Calculated properties

Sr<sub>4</sub>IrO<sub>6</sub> (R-3c); r²SCAN (remark: without LO-TO splitting); highest phonon wavenumber at q = 0 (without LO–TO splitting): 585 1/cm
ordered Cd<sub>0.2</sub>Zn<sub>0.8</sub>Te (P3m1), absolute temperature 300 K; r²SCAN+rVV10; wavenumber below which vibrational modes carry 50% of the heat current: 32 1/cm; wavenumber below which vibrational modes carry 90% of the heat current: 79 1/cm
UBN (Cmcm); r²SCAN; electric field gradient (EFG) V<sub>zz</sub> at boron nuclei: -0.16 ×10²¹ V/m²; η of the EFG at B: 0.62; absolute value of eQV_zz/h at the boron nucleus: 0.161 MHz; position of the highest-frequency peak in the boron NQR spectrum: 0.086 MHz; electric field gradient (EFG) V<sub>zz</sub> at nitrogen nuclei: -0.93 ×10²¹ V/m²; η of the EFG at N: 0.28
Ba<sub>9</sub>(AsO<sub>5</sub>)(AsO<sub>4</sub>)<sub>5</sub> (P1); r²SCAN+rVV10; energy gain upon hole self-trapping: 1.51 eV; energy of the self-trapped hole level above the valence band maximum: 3.04 eV
BaAg<sub>2</sub>SiSe<sub>2</sub>S<sub>2</sub> (C2); HSE06; high-frequency dielectric constant: 5.85; refractive index (RI): 2.42; birefringence: 0.184; below-bandgap Fresnel reflectance: 0.172; electronic dipole polarizability: 28.5 Å³ per formula unit
Hf2NiRuSb2 (I-42d), (001) surface, ending in NiRu over Hf2Sb2, from the bulk band edges; r²SCAN; E<sub>vac</sub> − E<sub>CBM</sub>: 3.5 eV
melt-quenched amorphous Te<sub>0.66</sub>Ge<sub>0.16</sub>As<sub>0.09</sub>Si<sub>0.09</sub>; r²SCAN with HSE06's shift (remark: a learned potential made the glass; this method failed a lab check: Tauc gap, between like materials); calculated Tauc-plot optical bandgap: 0.714 eV
Na<sub>4</sub>EuGe<sub>2</sub>Te<sub>6</sub> (C2); r²SCAN+rVV10; Eu spin moment magnitude (with SOC): 6.82 μ_B